{"compound": "zinc blende cadmium telluride", "system": "Ti_{i}", "method": "r2SCAN+rVV10 with HSE06 band edges", "remark": "further charges may be stable", "zero-phonon line for hole capture in charge state +1 [eV]": 0.97, "Franck–Condon shift for hole capture at charge +1 [eV]": 0.20, "average phonon energy ⟨ħω⟩ for hole trapping at a defect of charge +1 [meV]": 15, "lower-bound Huang-Rhys factor for capture of a hole by the defect with charge +1": 13.2, "classical barrier ΔEb for non-radiative hole capture in the +1 charge state [eV]": 0.74, "Eem (radiative h⁺ capture, initial charge +1) [eV]": 0.77}
{"compound": "crystalline NiW on amorphous HfO2 with 7 O/nm² between them", "method": "r²SCAN", "remark": "a learned potential made the glass; this method failed its lab check", "effective work function (EWF) [eV]": 4.880}